* Pd3AuIn (Cmcm): DFT-r2SCAN reflectivity at 450 nm 52 %, reflectivity at 550 nm 57 %, reflectivity at 633 nm 60 %, reflectivity at 650 nm 60 %
* double perovskite LiBa2ReO6 (Fm-3m): DFT-r2SCAN ratio of bulk modulus to shear modulus 1.93, longitudinal wave velocity 4.78 km/s, transverse elastic wave velocity vt 2.64 km/s, vm 2.95 km/s, Debye temperature TD 369 K, minimum phonon thermal conductivity 0.99 W/m-K
* BiScO3 (Pnma): DFT-r2SCAN avg. on-site spring constant k of Bi 178 N/m, avg. on-site spring constant k of Sc 222 N/m, avg. on-site spring constant k of O 138 N/m
* BaSr2Bi2 (P-3m1), holes: HSE06 + spin-orbit coupling thermopower at 300 K for a doping level of 1e+18 cm⁻³ 441 μV/K, thermopower at 300 K for a doping level of 1e+19 cm⁻³ 252 μV/K, thermopower at 300 K for a doping level of 1e+20 cm⁻³ 102 μV/K